Calculated properties

Within DFT (r2SCAN), Rb$_{2}$S$_{4}$Zn$_{3}$ (space group Ibam, No. 72) is found to have a 50 K vibrational entropy of 48.6 J/(mol K), a 100 K vibrational entropy of 126.0 J/(mol K), a 200 K vibrational entropy of 245.7 J/(mol K), a 298 K vibrational entropy of 326.7 J/(mol K), a 600 K vibrational entropy of 477.9 J/(mol K) and a 1000 K vibrational entropy of 591.3 J/(mol K).
Within DFT (r2SCAN), MnP-type TeZr (space group Pnma, No. 62) is found to have a 50 K vibrational entropy of 7.8 J/(mol K), a 100 K vibrational entropy of 26.4 J/(mol K), a 200 K vibrational entropy of 55.0 J/(mol K), a 298 K vibrational entropy of 73.8 J/(mol K), a 600 K vibrational entropy of 107.8 J/(mol K) and a 1000 K vibrational entropy of 133.2 J/(mol K).
Within DFT (r2SCAN), Ag$_{5}$MgO$_{6}$Sb (space group P-31c, No. 163) is found to have a 50 K vibrational entropy of 47 J/(mol K), a 100 K vibrational entropy of 121 J/(mol K), a 200 K vibrational entropy of 248 J/(mol K), a 298 K vibrational entropy of 348 J/(mol K), a 600 K vibrational entropy of 552 J/(mol K) and a 1000 K vibrational entropy of 712 J/(mol K).
Within DFT (r2SCAN), CaP$_{3}$ (space group P-1, No. 2) is found to have a 50 K vibrational entropy of 6.4 J/(mol K), a 100 K vibrational entropy of 26.8 J/(mol K), a 200 K vibrational entropy of 68.4 J/(mol K), a 298 K vibrational entropy of 100.8 J/(mol K), a 600 K vibrational entropy of 165.2 J/(mol K) and a 1000 K vibrational entropy of 214.8 J/(mol K).
SiSe2 (space group P21/c) was studied in r2SCAN+rVV10, where its 50 K vibrational entropy equals 17.1 J/(mol K), its 100 K vibrational entropy equals 39.9 J/(mol K), its 200 K vibrational entropy equals 74.7 J/(mol K), its 298 K vibrational entropy equals 99.6 J/(mol K), its 600 K vibrational entropy equals 148.5 J/(mol K) and its 1000 K vibrational entropy equals 186.0 J/(mol K). As measured, SiSe2 (phase not stated) has a standard entropy of 94 J/(mol K) (298 K).
Ba2CuZn2P3 (space group P63/mmc) was studied in DFT (r2SCAN), where its 50 K vibrational entropy equals 32.0 J/(mol K), its 100 K vibrational entropy equals 100.8 J/(mol K), its 200 K vibrational entropy equals 208.8 J/(mol K), its 298 K vibrational entropy equals 281.6 J/(mol K), its 600 K vibrational entropy equals 416.8 J/(mol K) and its 1000 K vibrational entropy equals 517.6 J/(mol K).
Ba$_{3}$BiCl$_{3}$O$_{3}$ (space group Pnma, No. 62) was studied in r2SCAN+rVV10, where its 50 K vibrational entropy equals 55 J/(mol K), its 100 K vibrational entropy equals 141 J/(mol K), its 200 K vibrational entropy equals 268 J/(mol K), its 298 K vibrational entropy equals 355 J/(mol K), its 600 K vibrational entropy equals 520 J/(mol K) and its 1000 K vibrational entropy equals 646 J/(mol K).
GdCuS2 (space group P21/c) was studied in DFT (r2SCAN), where its 50 K vibrational entropy equals 15.2 J/(mol K), its 100 K vibrational entropy equals 46.0 J/(mol K), its 200 K vibrational entropy equals 97.6 J/(mol K), its 298 K vibrational entropy equals 133.2 J/(mol K), its 600 K vibrational entropy equals 200.4 J/(mol K) and its 1000 K vibrational entropy equals 250.8 J/(mol K).
Cl$_{6}$Cs$_{2}$Re (space group Fm-3m, No. 225) was studied in r2SCAN+rVV10, where its 50 K vibrational entropy equals 64.8 J/(mol K), its 100 K vibrational entropy equals 151.2 J/(mol K), its 200 K vibrational entropy equals 274.5 J/(mol K), its 298 K vibrational entropy equals 357.3 J/(mol K), its 600 K vibrational entropy equals 509.4 J/(mol K) and its 1000 K vibrational entropy equals 622.8 J/(mol K).
Sr3AgSbO6 (space group R-3c) was studied in DFT (r2SCAN), where its 50 K vibrational entropy equals 29 J/(mol K), its 100 K vibrational entropy equals 89 J/(mol K), its 200 K vibrational entropy equals 199 J/(mol K), its 298 K vibrational entropy equals 285 J/(mol K), its 600 K vibrational entropy equals 459 J/(mol K) and its 1000 K vibrational entropy equals 595 J/(mol K).
AgCN$_{4}$H$_{4}$ (space group P-1, No. 2) was studied in r2SCAN+rVV10, where its 50 K vibrational entropy equals 23 J/(mol K), its 100 K vibrational entropy equals 58 J/(mol K), its 200 K vibrational entropy equals 114 J/(mol K), its 298 K vibrational entropy equals 156 J/(mol K), its 600 K vibrational entropy equals 254 J/(mol K) and its 1000 K vibrational entropy equals 346 J/(mol K).
Within DFT (r2SCAN), BiCu$_{2}$O$_{6}$P (space group Pnma, No. 62) is found to have a 50 K vibrational entropy of 18 J/(mol K), a 100 K vibrational entropy of 59 J/(mol K), a 200 K vibrational entropy of 139 J/(mol K), a 298 K vibrational entropy of 205 J/(mol K), a 600 K vibrational entropy of 349 J/(mol K) and a 1000 K vibrational entropy of 468 J/(mol K).